Computed values

LuHfN2 [R-3m]; r2SCAN, harmonic; ratio of the frequencies just above and just below the lowest phonon gap in r2SCAN (1 for a gapless spectrum): 2.14; E_ZPE (r2SCAN): 59.4 meV atom⁻¹; DFT (r2SCAN) vibrational entropy at T = 298 K: 87.6 J/(mol K)
Pb3GeO8 [Immm]; r2SCAN, harmonic; ratio of the frequencies just above and just below the lowest phonon gap in r2SCAN (1 for a gapless spectrum): 1.11; E_ZPE (r2SCAN): 60.4 meV atom⁻¹; DFT (r2SCAN) vibrational entropy at T = 298 K: 272 J/(mol K)
zinc-blende CdSe [F-43m]; r2SCAN+rVV10, harmonic; ratio of the frequencies just above and just below the lowest phonon gap in r2SCAN (1 for a gapless spectrum): 1.18; E_ZPE (r2SCAN): 23.0 meV atom⁻¹; DFT (r2SCAN) vibrational entropy at T = 298 K: 86.2 J/(mol K); vs measured: CdSe (hexagonal, P63mc): standard entropy 83.3 J/(mol K) (298 K)
Hf2Te [C2/m]; r2SCAN, harmonic; ratio of the frequencies just above and just below the lowest phonon gap in r2SCAN (1 for a gapless spectrum): 1; E_ZPE (r2SCAN): 21.7 meV atom⁻¹; DFT (r2SCAN) vibrational entropy at T = 298 K: 123.6 J/(mol K)